MnPdF$_{4}$ (I4$_{1}$md)
functional: r2SCAN+U
net magnetic moment: 0.00 μB/formula unit

RbRh(PO$_{4}$)$_{2}$ (C2/m)
functional: r2SCAN
total magnetic moment: 0.00 μB per formula unit

Mn$_{2}$FeN$_{3}$ (P-3m1)
functional: r2SCAN
total spin moment: 0.00 μB/formula unit

Y$_{6}$Bi$_{17}$CoO$_{36}$ (P1)
functional: r2SCAN
remark: the magnetic order is undecided
net moment: 4.00 μB/formula unit

TlLuF$_{6}$ (P-6m2)
functional: r2SCAN
net moment: 0.00 μB per formula unit

NaLiS (P4/nmm)
functional: r2SCAN
total magnetic moment per formula unit: 0.00 μB

Nb2Mn4Si5 (Ibam)
functional: r2SCAN
net moment: 0.00 μB/formula unit

(PH4)(PO2F2) (Cmme)
functional: r2SCAN+rVV10
total spin moment per formula unit: 0.00 μB

Cs2PdCl4F (Amm2)
functional: r2SCAN
total spin moment: 0.00 μB/formula unit

TiTaO$_{4}$ (Cmmm)
functional: HSEsol
total spin moment: 0.94 μB/formula unit

Pr2MgMnO6 (R-3)
functional: r2SCAN+U
remark: 4f moments left out
net moment per formula unit: 0.00 μB

K$_{2}$PaTiTe$_{4}$ (P2/m)
functional: r2SCAN+rVV10
net moment per formula unit: 0.00 μB

W$_{3}$Fe (Fm-3m)
functional: AM05
remark: not the ground state
magnetic moment: 1.84 μB/formula unit

Sc4TaN5 (C2/m)
functional: r2SCAN+rVV10
total magnetic moment: 0.00 μB per formula unit

Ra$_{2}$BiTaO$_{6}$ (C2)
functional: HSE06
magnetic moment: 0.00 μB per formula unit

HfRu$_{4}$Ge$_{2}$ (P4$_{2}$/mnm)
functional: r2SCAN
net moment: 0.00 μB/formula unit